First-principles data

crystal & theory & remark & result \\
\hline
melt-quenched amorphous Hf$_{17.8}$Al$_{13.9}$Si$_{3.9}$O$_{64.3}$ & r²SCAN+rVV10 & a learned potential made the glass & constant-volume specific heat (harmonic approximation, 100 K) 0.138 kJ/(kg K); constant-volume specific heat (harmonic approximation, 150 K) 0.215 kJ/(kg K); constant-volume specific heat (harmonic approximation, 200 K) 0.279 kJ/(kg K); constant-volume specific heat (harmonic approximation, 250 K) 0.331 kJ/(kg K); constant-volume specific heat (harmonic approximation, 300 K) 0.370 kJ/(kg K); constant-volume specific heat (harmonic approximation, 400 K) 0.424 kJ/(kg K) \\
melt-quenched amorphous Ta$_{23.5}$La$_7$O$_{69.4}$ & r²SCAN+rVV10 & a learned potential made the glass & constant-volume specific heat (harmonic approximation, 500 K) 0.348 kJ/(kg K); constant-volume specific heat (harmonic approximation, 600 K) 0.360 kJ/(kg K) \\